{"compound": "MgZn5CdTe7", "space_group": "#8", "method": "MACE-MPA-0 (machine-learned potential)", "lowest optical phonon frequency at Γ (imaginary shown as negative) [cm^-1]": 27.16}
{"compound": "B3N2P", "space_group": "#42", "system": "at 1 GPa", "method": "r2SCAN+D3(BJ)", "median optical transition energy E_med [eV]": 4.916}
{"compound": "Tl4TeBrF", "space_group": "#11", "method": "r2SCAN+rVV10", "6s orbital population per Tl atom (occupied states)": 1.8, "mean energy of the filled thallium 6s states measured from the valence band edge [eV]": -4.82, "6p orbital population per Tl atom (occupied states)": 0.9, "mean energy of the filled thallium 6p states measured from the valence band edge [eV]": -3.66, "5s orbital population per Te atom (occupied states)": 1.7, "mean energy of the filled tellurium 5s states measured from the valence band edge [eV]": -10.29}
{"compound": "FePtNiSi3", "space_group": "#25", "method": "DFT (PBEsol)", "bulk elastic modulus [GPa]": 192}
{"compound": "Sr2FePbO6", "space_group": "P21/c", "method": "r2SCAN+rVV10", "remark": "not the ground state", "DOS within ~0.4 eV of E_F [states/eV per atom]": 0.096, "spin polarization near E_F [%]": 58.70, "largest local magnetic moment (spin contribution) [μ_B]": 3.260}
{"compound": "Li2RaMg(PO4)2", "space_group": "#147", "method": "r2SCAN shifted to the HSE06 gap", "n(E ⊥ c) at 589 nm": 1.64, "RI at 589 nm (along c)": 1.66}
{"compound": "rutile CrO2", "space_group": "P42/mnm", "method": "r2SCAN meta-GGA", "formation energy [eV/atom]": -2.20, "experiment": "formation enthalpy -582.8 kJ/mol (298 K)"}
{"compound": "Pd8CuGe2", "space_group": "#71", "method": "r2SCAN meta-GGA", "principal EFG component V_zz at the Cu site [×10²¹ V/m²]": 1.10, "EFG asymmetry (Cu)": 0.33, "Cu quadrupolar coupling magnitude [MHz]": 5.87, "highest ν_NQR(Cu) [MHz]": 2.99, "principal EFG component V_zz at the Ge site [×10²¹ V/m²]": 1.62, "EFG asymmetry (Ge)": 0.33}
{"compound": "Y3PdZn2", "space_group": "#123", "system": "-1.2% uniaxial strain along [001]", "method": "r2SCAN meta-GGA", "DOS within ~0.2 eV of E_F [states/eV per atom]": 0.613, "energy relative to the unstrained structure [meV/atom]": 0.818, "uniaxial stress (tension positive) [GPa]": -0.855}
{"compound": "MnSnO4", "space_group": "#65", "system": "at 300 K", "method": "r2SCAN+U", "cubic anharmonic force as a percentage of the harmonic force at classical thermal displacements": 13, "Γ_4ph as a percentage of Γ_total for heat-carrying phonons": 5, "percentage of κ_lat carried by phonon coherences": 1}
{"compound": "In2Ti2O7", "space_group": "#12", "method": "HSE06 hybrid DFT", "calculated E_g [eV]": 4.86}
{"compound": "Hf2SSe2Te", "space_group": "#156", "system": "+1.5% uniaxial strain along [11-20], other dimensions held", "method": "BEEF-vdW", "DOS within ~0.2 eV of E_F [states/eV per atom]": 0.217, "energy relative to the unstrained structure [meV/atom]": 1.503, "uniaxial stress (tension positive) [GPa]": 1.301}